Within HSE06, trigonal Hf2PbBa3O9 (P-3m1, #164) is found to have a theoretical least direct gap of 4.70 eV, a theoretical band gap with spin-orbit coupling of 4.48 eV and a theoretical least direct gap with spin-orbit coupling of 4.73 eV.

Within PBEsol, rhombohedral TaLi7O6 (R3, #146) (-0.75% biaxial strain in the (11-20) plane) is found to have a volume of 9.1 Å³/atom.

tetragonal Ir2TaTiSr (I-4m2, #119) was studied in r2SCAN, where its resistivity times mean free path along worst axis equals 21.6 ×10⁻¹⁶ Ω m².

Within r2SCAN, orthorhombic Mo6V5Ta (Immm, #71) is found to have a mean Bader charge (Ta) of 0.41 e, a mean Bader charge (V) of 0.66 e and a mean Bader charge (Mo) of -0.62 e.

alpha-Bi2SeO5 (Aem2, #39) was studied in HSE06+D3(BJ), where its theoretical smallest direct gap equals 4.117 eV.

NaAlTe2 (I4/mcm) was studied in r2SCAN+rVV10 shifted to the HSE06 gap, where its refractive index at long wavelengths equals 2.62, its electronic permittivity equals 6.88, its refractive index at 589 nm equals 2.86, its birefringence at long wavelengths equals 0.210, its birefringence at 589 nm equals 0.262 and its onset of direct absorption at 1 per μm equals 2.99 eV.

Within r2SCAN+SOC, free carriers (electrons) in orthorhombic Pd3S (Cmcm, #63) (remark: The undoped crystal's own electrons and holes change the coefficient by 10 μV/K or more up to 10²¹ per cm³ at 300 K, up to 10²¹ at 600 K and up to 10²¹ at 900 K, and the second set's often at heavier doping and lower temperature too. Those values, of which some even have their sign reversed, hang on the overlap, and on giving electrons and holes the same relaxation time. r2SCAN can close a real gap. HSE06 gives these bands no gap) is found to have a highest power factor over relaxation time (300 K) of 3.9 ×10¹⁰ W/(m K² s), a highest power factor over relaxation time (600 K) of 6.5 ×10¹⁰ W/(m K² s) and a highest power factor over relaxation time (900 K) of 8.7 ×10¹⁰ W/(m K² s).

Within HSE06, triclinic AuBe7Zn8S16 (P1, #1) is found to have a theoretical band gap of 0.78 eV.

monoclinic ordered HgS0.4Se0.4Te0.2 (C2/m, #12) (on the lattice of Pb5S2Se2Te) was studied in HSE06 (remark: doubtful: a control may not isolate what it is meant to, or may not be quite as described), where its density of states within about 0.2 eV of the Fermi level equals 0.080 states/eV per atom.

cubic Mo7Hf (Im-3m, #229) was studied in r2SCAN, where its shear modulus equals 109 GPa, its Young's modulus equals 285 GPa, its Poisson ratio equals 0.31, its density equals 10.9 g/cm³, its hydrostatic bulk modulus equals 247 GPa and its universal anisotropy index equals 0.34.

monoclinic BaLiB3S6 (Cc, #9) was studied in r2SCAN, where its largest Pockels coefficient equals 2.04 pm/V, its largest n3r equals 18.2 pm/V and its largest n3r over the permittivity along the field equals 2.68 pm/V.

Within r2SCAN, orthorhombic BAl3P3Sb (Amm2, #38) is found to have a lowest optical phonon at the zone centre (negative if imaginary) of 90.32 cm⁻¹.